First-principles data

When Sc3CSb [Pm-3m] is calculated with r²SCAN, the ΔE_hull is 0.0 meV/atom, the cohesive energy per atom is 5.34 eV per atom, the total density of states (TDOS) at EF is 0.59 per eV per atom, the bare electronic specific heat coefficient γ is 6.90 mJ/(mol K²), the ρ is 4.85 g/cc and the SOC-corrected formation energy is -0.894 eV per atom.
When Ga2CuPt4La [R-3m] is calculated with r²SCAN, the ΔE_hull is 62 meV/atom, the cohesive energy per atom is 5.31 eV per atom, the total density of states (TDOS) at EF is 0.33 per eV per atom, the bare electronic specific heat coefficient γ is 6.16 mJ/(mol K²), the ρ is 13.35 g/cc and the SOC-corrected formation energy is -0.751 eV per atom.
When Ag3Ba2Te4 [Cmce] is calculated with r²SCAN+rVV10, the ΔE_hull is 25 meV/atom, the cohesive energy per atom is 3.65 eV per atom, the total density of states (TDOS) at EF is 0.06 per eV per atom, the bare electronic specific heat coefficient γ is 1.35 mJ/(mol K²), the ρ is 7.03 g/cc and the SOC-corrected formation energy is -0.977 eV per atom.
We ran r²SCAN on NiRh4 [R-3m] and found that its ΔE_hull is 30 meV/atom, its cohesive energy per atom is 5.25 eV per atom, its total density of states (TDOS) at EF is 1.22 per eV per atom, its bare electronic specific heat coefficient γ is 14.35 mJ/(mol K²) and its ρ is 11.82 g/cc.
We ran r²SCAN+rVV10 on Bi2Pt2Sr [P21/m] and found that its ΔE_hull is 25 meV/atom, its cohesive energy per atom is 4.47 eV per atom, its total density of states (TDOS) at EF is 0.40 per eV per atom, its bare electronic specific heat coefficient γ is 4.75 mJ/(mol K²), its ρ is 11.81 g/cc and its SOC-corrected formation energy is -0.531 eV per atom.
We ran r²SCAN on Co4ScB4 [P42/nmc] and found that its ΔE_hull is 3 meV/atom, its cohesive energy per atom is 5.74 eV per atom, its total density of states (TDOS) at EF is 0.32 per eV per atom, its bare electronic specific heat coefficient γ is 6.75 mJ/(mol K²) and its ρ is 6.54 g/cc.
When InTlAc2 [Fm-3m] is calculated with r²SCAN, the ΔE_hull is 44 meV/atom, the cohesive energy per atom is 3.40 eV per atom, the total density of states (TDOS) at EF is 0.66 per eV per atom, the bare electronic specific heat coefficient γ is 6.24 mJ/(mol K²), the ρ is 9.18 g/cc and the SOC-corrected formation energy is -0.543 eV per atom.
We ran r²SCAN on Al6Re [Cmcm] and found that its ΔE_hull is 15 meV/atom, its cohesive energy per atom is 4.37 eV per atom, its total density of states (TDOS) at EF is 0.20 per eV per atom, its bare electronic specific heat coefficient γ is 3.29 mJ/(mol K²), its ρ is 5.15 g/cc and its SOC-corrected formation energy is -0.200 eV per atom. In experiments on it, the density is 5.1 g/cm³ (X-ray).
When AgPd9Ni2 [P4/mmm] is calculated with r²SCAN, the ΔE_hull is 31 meV/atom, the cohesive energy per atom is 4.09 eV per atom, the total density of states (TDOS) at EF is 0.95 per eV per atom, the bare electronic specific heat coefficient γ is 26.8 mJ/(mol K²) and the ρ is 11.23 g/cc.
We ran r²SCAN on ZnZr2La [P4mm] and found that its ΔE_hull is 108 meV/atom, its cohesive energy per atom is 4.26 eV per atom, its total density of states (TDOS) at EF is 1.15 per eV per atom, its bare electronic specific heat coefficient γ is 10.84 mJ/(mol K²) and its ρ is 6.60 g/cc.
When Pd2Ca5Ge [I4/mcm] is calculated with r²SCAN, the ΔE_hull is 29 meV/atom, the cohesive energy per atom is 3.44 eV per atom, the total density of states (TDOS) at EF is 0.51 per eV per atom, the bare electronic specific heat coefficient γ is 9.68 mJ/(mol K²) and the ρ is 3.81 g/cc.
We ran r²SCAN on Ni5Pr [P6/mmm] and found that its ΔE_hull is 0.0 meV/atom, its total density of states (TDOS) at EF is 0.72 per eV per atom, its bare electronic specific heat coefficient γ is 10.26 mJ/(mol K²), its ρ is 8.68 g/cc and its M_tot (excl. 4f) is 1.85 μB per formula unit. Experiment gives it a Sommerfeld coefficient of 40.02 mJ/(mol K²) (hexagonal) and a density of 8.55 g/cm³ (CaCu5 type, X-ray density from lattice constants).
We ran r²SCAN on IrRb5O6 [C2/m] and found that its ΔE_hull is 1 meV/atom, its cohesive energy per atom is 3.61 eV per atom, its total density of states (TDOS) at EF is 0.59 per eV per atom, its bare electronic specific heat coefficient γ is 16.8 mJ/(mol K²), its ρ is 5.23 g/cc and its SOC-corrected formation energy is -1.293 eV per atom.
When Ga8Zn [I4/mmm] is calculated with r²SCAN, the ΔE_hull is 149 meV/atom, the cohesive energy per atom is 2.54 eV per atom, the total density of states (TDOS) at EF is 0.37 per eV per atom, the bare electronic specific heat coefficient γ is 7.74 mJ/(mol K²) and the ρ is 6.44 g/cc.
We ran r²SCAN on SnCuRhSc [F-43m] and found that its ΔE_hull is 103 meV/atom, its cohesive energy per atom is 4.77 eV per atom, its total density of states (TDOS) at EF is 0.48 per eV per atom, its bare electronic specific heat coefficient γ is 4.48 mJ/(mol K²), its ρ is 8.36 g/cc and its SOC-corrected formation energy is -0.607 eV per atom.
We ran r²SCAN on Ti4SbAs2P [P-3m1] and found that its ΔE_hull is 93 meV/atom, its cohesive energy per atom is 4.75 eV per atom, its total density of states (TDOS) at EF is 0.60 per eV per atom, its bare electronic specific heat coefficient γ is 11.28 mJ/(mol K²), its ρ is 5.71 g/cc and its SOC-corrected formation energy is -0.952 eV per atom.
When Ru4DyB4 [I41/acd] is calculated with r²SCAN, the ΔE_hull is 0.0 meV/atom, the total density of states (TDOS) at EF is 0.77 per eV per atom, the bare electronic specific heat coefficient γ is 16.29 mJ/(mol K²) and the ρ is 9.77 g/cc.
When Bi2SnSb [R-3m] is calculated with r²SCAN+rVV10, the ΔE_hull is 82 meV/atom, the cohesive energy per atom is 2.76 eV per atom, the total density of states (TDOS) at EF is 0.55 per eV per atom, the bare electronic specific heat coefficient γ is 5.16 mJ/(mol K²), the ρ is 8.76 g/cc and the SOC-corrected formation energy is 0.093 eV per atom.
We ran r²SCAN on Ni2La5Ge5 [C2/m] and found that its ΔE_hull is 86 meV/atom, its cohesive energy per atom is 4.82 eV per atom, its total density of states (TDOS) at EF is 0.64 per eV per atom, its bare electronic specific heat coefficient γ is 18.1 mJ/(mol K²) and its ρ is 6.74 g/cc.
When Ga7Co3 [Im-3m] is calculated with r²SCAN, the ΔE_hull is 105 meV/atom, the cohesive energy per atom is 3.50 eV per atom, the total density of states (TDOS) at EF is 0.43 per eV per atom, the bare electronic specific heat coefficient γ is 10.1 mJ/(mol K²) and the ρ is 7.52 g/cc.
When Al2PdRh [P4/mmm] is calculated with r²SCAN, the ΔE_hull is 55 meV/atom, the cohesive energy per atom is 5.17 eV per atom, the total density of states (TDOS) at EF is 0.41 per eV per atom, the bare electronic specific heat coefficient γ is 3.88 mJ/(mol K²) and the ρ is 7.97 g/cc.
When Y6SbTe2Se3 [C2/m] is calculated with r²SCAN+rVV10, the ΔE_hull is 27 meV/atom, the cohesive energy per atom is 5.28 eV per atom, the total density of states (TDOS) at EF is 0.39 per eV per atom, the bare electronic specific heat coefficient γ is 11.0 mJ/(mol K²), the ρ is 6.03 g/cc and the SOC-corrected formation energy is -1.781 eV per atom.
When PtPdNi2Si2 [P4mm] is calculated with r²SCAN, the ΔE_hull is 0.0 meV/atom, the cohesive energy per atom is 5.40 eV per atom, the total density of states (TDOS) at EF is 0.13 per eV per atom, the bare electronic specific heat coefficient γ is 1.86 mJ/(mol K²), the ρ is 10.44 g/cc and the SOC-corrected formation energy is -0.646 eV per atom.
We ran r²SCAN+rVV10 on AlFeSb6 [C2/m] and found that its ΔE_hull is 116 meV/atom, its cohesive energy per atom is 3.14 eV per atom, its total density of states (TDOS) at EF is 0.33 per eV per atom, its bare electronic specific heat coefficient γ is 6.32 mJ/(mol K²), its ρ is 6.49 g/cc and its SOC-corrected formation energy is 0.046 eV per atom.
We ran r²SCAN on Ba2AgGa4Al3 [P-4m2] and found that its ΔE_hull is 35 meV/atom, its cohesive energy per atom is 3.30 eV per atom, its total density of states (TDOS) at EF is 0.35 per eV per atom, its bare electronic specific heat coefficient γ is 8.2 mJ/(mol K²) and its ρ is 5.39 g/cc.
We ran r²SCAN+rVV10 on BiSnAs2 [R-3m] and found that its ΔE_hull is 41 meV/atom, its cohesive energy per atom is 3.06 eV per atom, its total density of states (TDOS) at EF is 0.43 per eV per atom, its bare electronic specific heat coefficient γ is 4.00 mJ/(mol K²), its ρ is 7.95 g/cc and its SOC-corrected formation energy is 0.005 eV per atom.
We ran r²SCAN+rVV10 on Ba2SrPt [Cmcm] and found that its ΔE_hull is 63 meV/atom, its cohesive energy per atom is 3.61 eV per atom, its total density of states (TDOS) at EF is 0.66 per eV per atom, its bare electronic specific heat coefficient γ is 6.16 mJ/(mol K²), its ρ is 5.58 g/cc and its SOC-corrected formation energy is -0.449 eV per atom.
When PtPd6Ge2 [R-3m] is calculated with r²SCAN, the ΔE_hull is 74 meV/atom, the cohesive energy per atom is 4.54 eV per atom, the total density of states (TDOS) at EF is 0.41 per eV per atom, the bare electronic specific heat coefficient γ is 8.73 mJ/(mol K²), the ρ is 11.71 g/cc and the SOC-corrected formation energy is -0.311 eV per atom.
We ran r²SCAN on Fe2AsS3 [Pm] and found that its ΔE_hull is 45 meV/atom, its cohesive energy per atom is 3.92 eV per atom, its total density of states (TDOS) at EF is 0.07 per eV per atom, its bare electronic specific heat coefficient γ is 1.02 mJ/(mol K²) and its ρ is 5.51 g/cc.
When ordered W0.5Mo0.5 [P4/nmm] is calculated with r²SCAN, the ΔE_hull is 7 meV/atom, the cohesive energy per atom is 6.80 eV per atom, the total density of states (TDOS) at EF is 0.47 per eV per atom, the bare electronic specific heat coefficient γ is 1.11 mJ/(mol K²), the ρ is 14.73 g/cc and the SOC-corrected formation energy is 0.007 eV per atom.
We ran r²SCAN on YPt2O6 [P-31m] and found that its ΔE_hull is 97 meV/atom, its cohesive energy per atom is 5.10 eV per atom, its total density of states (TDOS) at EF is 0.57 per eV per atom, its bare electronic specific heat coefficient γ is 12.15 mJ/(mol K²), its ρ is 8.47 g/cc and its SOC-corrected formation energy is -1.518 eV per atom.
We ran r²SCAN on Zn2Pd2Y [P21/m] and found that its ΔE_hull is 73 meV/atom, its cohesive energy per atom is 3.71 eV per atom, its total density of states (TDOS) at EF is 0.47 per eV per atom, its bare electronic specific heat coefficient γ is 5.60 mJ/(mol K²) and its ρ is 8.10 g/cc.